DFT results

crystal  symmetry  functional  number of 4d electrons per yttrium atom in filled states  occupied Y 4d band centre relative to EF [eV]  number of 5d electrons per platinum atom in filled states  occupied Pt 5d band centre relative to EF [eV]  number of 4s electrons per gallium atom in filled states  occupied Ga 4s band centre relative to EF [eV]
tetragonal Ga₃GePt₄Y₂  P4̄m2  r2SCAN meta-GGA  1.9  -2.82  8.9  -3.96  1.2  -7.28